First-principles data

Compound  Symmetry  Functional  Result
orthorhombic CaAcRhZn  Amm2  r2SCAN  nearest-neighbour Rh–Zn distance 2.63 angstrom; nearest-neighbour Ac–Rh distance 3.09 angstrom; nearest-neighbour Ca–Zn distance 3.10 angstrom
LiPd2Sn2  P-3m1  r2SCAN  nearest-neighbour Pd–Sn distance 2.67 angstrom; nearest-neighbour Li–Pd distance 2.74 angstrom